DFT results

triclinic C38H30Ge2O2Pt [P-1] was studied in r2SCAN + spin-orbit coupling, where its spin splitting of the valence band equals 0.00 meV, its valence-band spin-splitting constant equals 0.00 eV Å, its magnitude of the conduction-band spin splitting equals 0.00 meV and its conduction-band spin-splitting coefficient α equals 0.00 eV Å.
Within r2SCAN + spin-orbit coupling, Li2CaPuO6 [R-3] is found to have a spin splitting of the valence band of 0.00 meV, a valence-band spin-splitting constant of 0.00 eV Å, a magnitude of the conduction-band spin splitting of 0.00 meV and a conduction-band spin-splitting coefficient α of 0.00 eV Å.
trigonal RbTlCaCl6 [P312] was studied in r2SCAN + spin-orbit coupling, where its spin splitting of the valence band equals 14 meV, its valence-band spin-splitting constant equals 0.10 eV Å and its magnitude of the conduction-band spin splitting equals 0.00 meV.
triclinic Na2NbSe3 [P-1] was studied in r2SCAN + spin-orbit coupling, where its spin splitting of the valence band equals 0.00 meV, its valence-band spin-splitting constant equals 0.00 eV Å, its magnitude of the conduction-band spin splitting equals 0.00 meV and its conduction-band spin-splitting coefficient α equals 0.00 eV Å.
monoclinic Rb3BAs2 [C2/c] was studied in r2SCAN + spin-orbit coupling, where its spin splitting of the valence band equals 0.00 meV, its valence-band spin-splitting constant equals 0.00 eV Å, its magnitude of the conduction-band spin splitting equals 0.00 meV and its conduction-band spin-splitting coefficient α equals 0.00 eV Å.
RbKTeSe4 [Cm] was studied in r2SCAN + spin-orbit coupling, where its spin splitting of the valence band equals 0.00 meV and its magnitude of the conduction-band spin splitting equals 16 meV.
orthorhombic Sr2NiH6 [Cmce] was studied in r2SCAN + spin-orbit coupling, where its spin splitting of the valence band equals 0.00 meV, its valence-band spin-splitting constant equals 0.00 eV Å, its magnitude of the conduction-band spin splitting equals 0.00 meV and its conduction-band spin-splitting coefficient α equals 0.00 eV Å.
Within r2SCAN + spin-orbit coupling, BaLaAuO3 [Cmcm] is found to have a spin splitting of the valence band of 0.00 meV, a valence-band spin-splitting constant of 0.00 eV Å, a magnitude of the conduction-band spin splitting of 0.00 meV and a conduction-band spin-splitting coefficient α of 0.00 eV Å.
C11H14O5 [P21] was studied in r2SCAN + spin-orbit coupling, where its spin splitting of the valence band equals 0.00 meV and its magnitude of the conduction-band spin splitting equals 0.00 meV.
monoclinic Ag2Pb3Br8 [C2/m] was studied in r2SCAN + spin-orbit coupling, where its spin splitting of the valence band equals 0.00 meV, its valence-band spin-splitting constant equals 0.00 eV Å, its magnitude of the conduction-band spin splitting equals 0.00 meV and its conduction-band spin-splitting coefficient α equals 0.00 eV Å.
Ag2SeBr8 [P-1] was studied in r2SCAN + spin-orbit coupling, where its spin splitting of the valence band equals 0.00 meV, its valence-band spin-splitting constant equals 0.00 eV Å, its magnitude of the conduction-band spin splitting equals 0.00 meV and its conduction-band spin-splitting coefficient α equals 0.00 eV Å.
Within r2SCAN + spin-orbit coupling, monoclinic Ba6AsP2Cl3 [C2/m] is found to have a spin splitting of the valence band of 0.00 meV, a valence-band spin-splitting constant of 0.00 eV Å, a magnitude of the conduction-band spin splitting of 0.00 meV and a conduction-band spin-splitting coefficient α of 0.00 eV Å.
C26H20N2O2S4 [P-1] was studied in r2SCAN + spin-orbit coupling, where its spin splitting of the valence band equals 0.00 meV, its valence-band spin-splitting constant equals 0.00 eV Å, its magnitude of the conduction-band spin splitting equals 0.00 meV and its conduction-band spin-splitting coefficient α equals 0.00 eV Å.
tetragonal Tl2BeSiTe4 [I-42m] was studied in r2SCAN + spin-orbit coupling, where its spin splitting of the valence band equals 5 meV, its magnitude of the conduction-band spin splitting equals 9 meV and its conduction-band spin-splitting coefficient α equals 0.28 eV Å.
Within r2SCAN + spin-orbit coupling, orthorhombic Au3NbTe2Se2 [Cmm2] is found to have a spin splitting of the valence band of 10 meV, a valence-band spin-splitting constant of 0.36 eV Å, a magnitude of the conduction-band spin splitting of 0.00 meV and a conduction-band spin-splitting coefficient α of 0.13 eV Å.
Within r2SCAN + spin-orbit coupling, triclinic Rb2HgBe2Br6 [P-1] is found to have a spin splitting of the valence band of 0.00 meV, a valence-band spin-splitting constant of 0.00 eV Å, a magnitude of the conduction-band spin splitting of 0.00 meV and a conduction-band spin-splitting coefficient α of 0.00 eV Å.
NaTiVO5 [C2/c] was studied in r2SCAN + spin-orbit coupling, where its spin splitting of the valence band equals 0.00 meV, its valence-band spin-splitting constant equals 0.00 eV Å, its magnitude of the conduction-band spin splitting equals 0.00 meV and its conduction-band spin-splitting coefficient α equals 0.00 eV Å.
trigonal Cs3AcAs2O6 [P-3m1] was studied in r2SCAN + spin-orbit coupling, where its spin splitting of the valence band equals 0.00 meV, its valence-band spin-splitting constant equals 0.00 eV Å, its magnitude of the conduction-band spin splitting equals 0.00 meV and its conduction-band spin-splitting coefficient α equals 0.00 eV Å.
Within r2SCAN + spin-orbit coupling, rhombohedral Tl6UO6 [R-3] is found to have a spin splitting of the valence band of 0.00 meV, a valence-band spin-splitting constant of 0.00 eV Å, a magnitude of the conduction-band spin splitting of 0.00 meV and a conduction-band spin-splitting coefficient α of 0.00 eV Å.
Within r2SCAN + spin-orbit coupling, tetragonal AcSeI [P4/nmm] is found to have a spin splitting of the valence band of 0.00 meV, a valence-band spin-splitting constant of 0.00 eV Å, a magnitude of the conduction-band spin splitting of 0.00 meV and a conduction-band spin-splitting coefficient α of 0.00 eV Å.
Within r2SCAN + spin-orbit coupling, Na7NbP4 [Pmn21] is found to have a spin splitting of the valence band of 0.00 meV and a magnitude of the conduction-band spin splitting of 0.00 meV.
Within r2SCAN + spin-orbit coupling, orthorhombic Tl2Cr3O12 [Pbcn] is found to have a spin splitting of the valence band of 0.00 meV, a valence-band spin-splitting constant of 0.00 eV Å, a magnitude of the conduction-band spin splitting of 0.00 meV and a conduction-band spin-splitting coefficient α of 0.00 eV Å.
Within r2SCAN + spin-orbit coupling, C28H34N8O4Se2 [P-1] is found to have a spin splitting of the valence band of 0.00 meV, a valence-band spin-splitting constant of 0.00 eV Å, a magnitude of the conduction-band spin splitting of 0.00 meV and a conduction-band spin-splitting coefficient α of 0.00 eV Å.
Within r2SCAN + spin-orbit coupling, tetragonal NaBiCd2O4 [I-4m2] is found to have a spin splitting of the valence band of 0.00 meV, a magnitude of the conduction-band spin splitting of 11 meV and a conduction-band spin-splitting coefficient α of 0.26 eV Å.